First-principles data

Calculations on Mg2TeS (P3m1) with r2SCAN and r2SCAN+rVV10 (remark: signs depend on the cell's orientation) yield an ionic contribution to the Pockels coefficient r33 of -2.54 pm/V, an ionic contribution to the Pockels coefficient r13 of 0.03 pm/V, an ionic contribution to the Pockels coefficient r22 of 0.05 pm/V and an ionic contribution to the Pockels coefficient r51 of 0.37 pm/V.

With DFT-r2SCAN, we obtain for HfO4Sn (I-4m2, no. 119) (remark: signs depend on the cell's orientation) an ionic contribution to the Pockels coefficient r51 of 2.22 pm/V and an ionic contribution to the Pockels coefficient r13 of 1.29 pm/V.

Calculations on Cu3PS2Se2 (Pmn21, no. 31) with DFT-r2SCAN (remark: signs depend on the cell's orientation) yield an ionic contribution to the Pockels coefficient r33 of 0.42 pm/V, an ionic contribution to the Pockels coefficient r23 of -0.37 pm/V, an ionic contribution to the Pockels coefficient r13 of -0.68 pm/V, an ionic contribution to the Pockels coefficient r42 of 0.02 pm/V and an ionic contribution to the Pockels coefficient r51 of -0.34 pm/V.

Calculations on LiO4Rb2V (Cmc21, no. 36) with DFT-r2SCAN (remark: signs depend on the cell's orientation) yield an ionic contribution to the Pockels coefficient r51 of -1.68 pm/V, an ionic contribution to the Pockels coefficient r13 of -1.27 pm/V, an ionic contribution to the Pockels coefficient r33 of 1.39 pm/V, an ionic contribution to the Pockels coefficient r23 of 0.38 pm/V and an ionic contribution to the Pockels coefficient r42 of 0.25 pm/V.

Calculations on AgB4FO6 (C2, no. 5) with DFT-r2SCAN (remark: signs depend on the cell's orientation) yield an ionic contribution to the Pockels coefficient r22 of 0.62 pm/V, an ionic contribution to the Pockels coefficient r61 of -0.53 pm/V, an ionic contribution to the Pockels coefficient r12 of -0.16 pm/V, an ionic contribution to the Pockels coefficient r43 of -0.52 pm/V, an ionic contribution to the Pockels coefficient r63 of 0.28 pm/V and an ionic contribution to the Pockels coefficient r52 of 0.11 pm/V.

With DFT-r2SCAN, we obtain for Mg2N3V (Cmc21, no. 36) (remark: signs depend on the cell's orientation) an ionic contribution to the Pockels coefficient r33 of 0.96 pm/V, an ionic contribution to the Pockels coefficient r23 of -1.16 pm/V, an ionic contribution to the Pockels coefficient r42 of -0.63 pm/V, an ionic contribution to the Pockels coefficient r13 of 0.10 pm/V and an ionic contribution to the Pockels coefficient r51 of 0.20 pm/V.

With r2SCAN and r2SCAN+rVV10, we obtain for ordered Mg0.25Cd0.75Te (P-43m, no. 215) (remark: signs depend on the cell's orientation) an ionic contribution to the Pockels coefficient r41 of -0.74 pm/V.

Calculations on BiCuMo2O8 (P1, no. 1) with DFT-r2SCAN (remark: signs depend on the cell's orientation) yield an ionic contribution to the Pockels coefficient r11 of 9.45 pm/V, an ionic contribution to the Pockels coefficient r23 of 8.31 pm/V, an ionic contribution to the Pockels coefficient r21 of 6.75 pm/V, an ionic contribution to the Pockels coefficient r13 of 5.60 pm/V, an ionic contribution to the Pockels coefficient r61 of -2.13 pm/V and an ionic contribution to the Pockels coefficient r22 of 3.64 pm/V.

With DFT-r2SCAN, we obtain for Al2S2Se2Zn (C2, no. 5) (remark: signs depend on the cell's orientation) an ionic contribution to the Pockels coefficient r43 of 0.29 pm/V, an ionic contribution to the Pockels coefficient r32 of 0.13 pm/V, an ionic contribution to the Pockels coefficient r61 of -0.23 pm/V, an ionic contribution to the Pockels coefficient r12 of -0.21 pm/V, an ionic contribution to the Pockels coefficient r22 of 0.02 pm/V and an ionic contribution to the Pockels coefficient r41 of -0.08 pm/V.

With DFT-r2SCAN, we obtain for FNbO4Zr (P2221, no. 17) (remark: signs depend on the cell's orientation) an ionic contribution to the Pockels coefficient r63 of -3.71 pm/V, an ionic contribution to the Pockels coefficient r52 of 0.86 pm/V and an ionic contribution to the Pockels coefficient r41 of -0.18 pm/V.

Calculations on Lu3TaO7 (C2221) with DFT-r2SCAN (remark: signs depend on the cell's orientation) yield an ionic contribution to the Pockels coefficient r41 of 0.72 pm/V, an ionic contribution to the Pockels coefficient r63 of -0.73 pm/V and an ionic contribution to the Pockels coefficient r52 of 0.02 pm/V.

With DFT-r2SCAN, we obtain for Ca2O5W (C2, no. 5) (remark: signs depend on the cell's orientation) an ionic contribution to the Pockels coefficient r22 of 3.04 pm/V, an ionic contribution to the Pockels coefficient r61 of 1.56 pm/V, an ionic contribution to the Pockels coefficient r32 of 0.76 pm/V, an ionic contribution to the Pockels coefficient r43 of 0.49 pm/V, an ionic contribution to the Pockels coefficient r12 of 0.12 pm/V and an ionic contribution to the Pockels coefficient r52 of -0.19 pm/V.

With r2SCAN and r2SCAN+rVV10, we obtain for AlGaMgTe4 (I-4, no. 82) (remark: signs depend on the cell's orientation) an ionic contribution to the Pockels coefficient r41 of -0.68 pm/V, an ionic contribution to the Pockels coefficient r63 of 0.08 pm/V, an ionic contribution to the Pockels coefficient r13 of 0.25 pm/V and an ionic contribution to the Pockels coefficient r51 of 0.13 pm/V.

Calculations on AgAlP2Se6 (C2, no. 5) with r2SCAN and r2SCAN+rVV10 (remark: signs depend on the cell's orientation) yield an ionic contribution to the Pockels coefficient r12 of 0.29 pm/V, an ionic contribution to the Pockels coefficient r61 of 0.30 pm/V, an ionic contribution to the Pockels coefficient r22 of -0.19 pm/V, an ionic contribution to the Pockels coefficient r32 of 0.33 pm/V, an ionic contribution to the Pockels coefficient r43 of 0.04 pm/V and an ionic contribution to the Pockels coefficient r41 of 0.14 pm/V.

Calculations on F3MoNa3O3 (R3, no. 146) with DFT-r2SCAN (remark: signs depend on the cell's orientation) yield an ionic contribution to the Pockels coefficient r33 of 1.86 pm/V, an ionic contribution to the Pockels coefficient r13 of 0.53 pm/V, an ionic contribution to the Pockels coefficient r11 of 0.51 pm/V, an ionic contribution to the Pockels coefficient r41 of 0.28 pm/V, an ionic contribution to the Pockels coefficient r51 of -0.16 pm/V and an ionic contribution to the Pockels coefficient r22 of 0.10 pm/V.

Calculations on BaYSi4N7 (P63mc) with DFT-r2SCAN (remark: signs depend on the cell's orientation) yield an ionic contribution to the Pockels coefficient r33 of 0.26 pm/V, an ionic contribution to the Pockels coefficient r13 of -0.08 pm/V and an ionic contribution to the Pockels coefficient r51 of 0.07 pm/V.